Simulation summary

With r2SCAN+rVV10, we obtain for the MoCdTeO$_6$ homobilayer (remark: this method failed a lab check: normal stiffness) a normal interface stiffness (K$_{nn}$) of 117 GPa/nm.
With r2SCAN+rVV10, we obtain for bilayer BiOCl (remark: this method failed a lab check: normal stiffness) a normal interface stiffness (K$_{nn}$) of 73.2 GPa/nm.
Calculations on bilayer ZrTeSe4 with r2SCAN+rVV10 yield a normal interface stiffness (K$_{nn}$) of 50.3 GPa/nm, a shear stiffness K$_s$ of 14.5 GPa/nm and an interlayer gap measured between outermost atom centers of 2.99 Å.
With r2SCAN+rVV10, we obtain for the KC$_2$H$_3$O$_3$ homobilayer (remark: this method failed a lab check: normal stiffness) a normal interface stiffness (K$_{nn}$) of 36.3 GPa/nm.
Calculations on the PbAs$_2$Te$_4$ homobilayer with r2SCAN+rVV10 yield a normal interface stiffness (K$_{nn}$) of 28.6 GPa/nm, a shear stiffness K$_s$ of 15.5 GPa/nm and an interlayer gap measured between outermost atom centers of 2.99 Å.